DFT results

Compound & Space group & Case & Theory & Remark & Result \\
\hline
Hf$_{3}$GeO$_{8}$ & I-42m & V$_{\mathrm{Hf}}$, Wyck. 2a, frac. coords. 0 0 0 & r2SCAN with HSE06 band edges & further charges may be stable & 0–0 transition energy for electron capture starting from charge state -3 4.85 eV; relaxation energy for electron capture in charge state -3 1.51 eV; average vibrational quantum for electron capture by a centre of charge -3 51 meV; lower bound on the Huang–Rhys factor S for electron capture in charge state -3 29.7; configuration-coordinate crossing-point barrier for electron capture by the -3 charge state 1.85 eV; luminescence peak if a centre of charge -3 captures an electron radiatively 3.34 eV \\
olivine Mg$_{2}$GeO$_{4}$ & - & Cl$_{\mathrm{O}}$, Wyckoff position 8d at (0.16, 0.52, 0.27) & r2SCAN with HSE06 band edges & - & ZPL energy for hole capture by the -1 charge state 4.39 eV \\
Ag$_{2}$Al$_{2}$TeS$_{3}$ & C2 & V$_{\mathrm{S}}$, direct coordinates 0.25 0.29 0.7, Wyckoff symbol 4c & r2SCAN with HSE06 band edges & - & ZPL energy for hole capture by the -1 charge state 2.29 eV; Franck-Condon shift d$_{FC}$ for capture of a hole by a center of charge -1 0.30 eV; avg. phonon energy (h⁺ capture at q = -1) 28 meV; lower bound on the Huang–Rhys factor S for hole capture in charge state -1 10.8; classical NMP hole-capture barrier (initial charge state -1) 3.31 eV; emission peak energy for radiative hole capture in charge state -1 1.99 eV \\
NaLi$_{2}$CuBr$_{4}$ & I-42m & V$_{\mathrm{Li}}$ & r2SCAN+rVV10 with HSE06 band edges & further charges may be stable & 0–0 transition energy for electron capture starting from charge state 0 2.73 eV; relaxation energy for electron capture in charge state 0 0.39 eV; average vibrational quantum for electron capture by a centre of charge 0 33 meV; lower bound on the Huang–Rhys factor S for electron capture in charge state 0 11.9; configuration-coordinate crossing-point barrier for electron capture by the 0 charge state 3.52 eV; luminescence peak if a centre of charge 0 captures an electron radiatively 2.34 eV \\
Ag$_{3}$BO$_{3}$ & R-3c & N$_{\mathrm{O}}$ & r2SCAN with HSE06 band edges & - & ZPL energy for hole capture by the -1 charge state 1.55 eV; Franck-Condon shift d$_{FC}$ for capture of a hole by a center of charge -1 0.45 eV; avg. phonon energy (h⁺ capture at q = -1) 44 meV; classical NMP hole-capture barrier (initial charge state -1) 0.66 eV; emission peak energy for radiative hole capture in charge state -1 1.09 eV; spectral width of the emission at room temperature (h⁺ capture, initial q = -1) 0.40 eV \\
Ba$_{3}$As$_{14}$ & P2$_{1}$/c & Te$_{\mathrm{As}}$, Wyckoff position 4e at (0.39, 0.56, 0.82) & r2SCAN+rVV10 with HSE06 band edges & - & ZPL energy for hole capture by the 0 charge state 1.12 eV; Franck-Condon shift d$_{FC}$ for capture of a hole by a center of charge 0 0.26 eV; avg. phonon energy (h⁺ capture at q = 0) 17 meV; lower bound on the Huang–Rhys factor S for hole capture in charge state 0 15.5; classical NMP hole-capture barrier (initial charge state 0) 0.72 eV; emission peak energy for radiative hole capture in charge state 0 0.86 eV \\
3C-SiC & F-43m & Ge$_{\mathrm{C}}$ & r2SCAN with HSE06 band edges & further charges may be stable & 0–0 transition energy for electron capture starting from charge state +1 1.56 eV; relaxation energy for electron capture in charge state +1 0.29 eV; average vibrational quantum for electron capture by a centre of charge +1 86 meV; lower bound on the Huang–Rhys factor S for electron capture in charge state +1 3.4; configuration-coordinate crossing-point barrier for electron capture by the +1 charge state 1.38 eV; luminescence peak if a centre of charge +1 captures an electron radiatively 1.27 eV \\
Li$_{3}$TlTiS$_{4}$ & P-43m & V$_{\mathrm{Ti}}$ & r2SCAN+rVV10 with HSE06 band edges & further charges may be stable & 0–0 transition energy for electron capture starting from charge state +1 2.06 eV; relaxation energy for electron capture in charge state +1 0.77 eV; average vibrational quantum for electron capture by a centre of charge +1 24 meV; lower bound on the Huang–Rhys factor S for electron capture in charge state +1 31.6; configuration-coordinate crossing-point barrier for electron capture by the +1 charge state 0.55 eV; luminescence peak if a centre of charge +1 captures an electron radiatively 1.30 eV \\
Be$_{2}$TeS & I-42d & Li$_{\mathrm{Be}}$ & r2SCAN with HSE06 band edges & further charges may be stable & 0–0 transition energy for electron capture starting from charge state 0 2.25 eV \\
Ga$_{2}$SiS & I-42d & Mn$_{\mathrm{Ga}}$ & r2SCAN with HSE06 band edges & further charges may be stable & ZPL energy for hole capture by the -1 charge state 1.07 eV; Franck-Condon shift d$_{FC}$ for capture of a hole by a center of charge -1 0.14 eV; avg. phonon energy (h⁺ capture at q = -1) 29 meV; emission peak energy for radiative hole capture in charge state -1 0.93 eV \\
PdSeO$_{3}$ & P2$_{1}$/m & F$_{\mathrm{O}}$, 4f position, fractional coordinates 0.3, 0.54, 0.29 & r2SCAN+rVV10 with HSE06 band edges & - & 0–0 transition energy for electron capture starting from charge state 0 1.50 eV; relaxation energy for electron capture in charge state 0 1.14 eV; average vibrational quantum for electron capture by a centre of charge 0 19 meV; lower bound on the Huang–Rhys factor S for electron capture in charge state 0 59.0; configuration-coordinate crossing-point barrier for electron capture by the 0 charge state 0.03 eV \\
Cs$_{2}$UO$_{2}$(P$_{2}$O$_{7}$) & Pmmn & C$_{\mathrm{O}}$, Wyckoff site 2b, x = 0.25, y = 0.75, z = 0.09 & r2SCAN with HSE06 band edges & further charges may be stable & 0–0 transition energy for electron capture starting from charge state +1 2.40 eV \\
Sb$_{4}$(P$_{2}$Se$_{6}$)$_{3}$ & P2$_{1}$/c & As$_{\mathrm{Se}}$, Wyckoff position 4e at (0.16, 0.65, 0.11) & r2SCAN+rVV10 with HSE06 band edges & - & 0–0 transition energy for electron capture starting from charge state 0 1.53 eV; relaxation energy for electron capture in charge state 0 0.47 eV; average vibrational quantum for electron capture by a centre of charge 0 19 meV; lower bound on the Huang–Rhys factor S for electron capture in charge state 0 24.6; configuration-coordinate crossing-point barrier for electron capture by the 0 charge state 0.60 eV; luminescence peak if a centre of charge 0 captures an electron radiatively 1.06 eV \\
HfZrO$_{4}$ & Cmmm & Ta$_{\mathrm{Zr}}$ & HSE06 hybrid DFT & - & ZPL energy for hole capture by the 0 charge state 4.42 eV; Franck-Condon shift d$_{FC}$ for capture of a hole by a center of charge 0 1.17 eV; avg. phonon energy (h⁺ capture at q = 0) 81 meV; lower bound on the Huang–Rhys factor S for hole capture in charge state 0 14.4; classical NMP hole-capture barrier (initial charge state 0) 2.25 eV; emission peak energy for radiative hole capture in charge state 0 3.24 eV \\
K6Si2O7 & P21/c & K vacancy, site 4e at 0.47 0.15 0.09 & r2SCAN with HSE06 band edges & further charges may be stable & 0–0 transition energy for electron capture starting from charge state 0 3.68 eV; relaxation energy for electron capture in charge state 0 1.26 eV; average vibrational quantum for electron capture by a centre of charge 0 65 meV; lower bound on the Huang–Rhys factor S for electron capture in charge state 0 19.4; configuration-coordinate crossing-point barrier for electron capture by the 0 charge state 1.16 eV; luminescence peak if a centre of charge 0 captures an electron radiatively 2.42 eV \\
Li$_{4}$InAsO$_{6}$ & C2 & V$_{\mathrm{In}}$ & r2SCAN with HSE06 band edges & further charges may be stable & 0–0 transition energy for electron capture starting from charge state -2 2.38 eV; relaxation energy for electron capture in charge state -2 1.56 eV; average vibrational quantum for electron capture by a centre of charge -2 64 meV; lower bound on the Huang–Rhys factor S for electron capture in charge state -2 24.4; configuration-coordinate crossing-point barrier for electron capture by the -2 charge state 0.11 eV; luminescence peak if a centre of charge -2 captures an electron radiatively 0.82 eV \\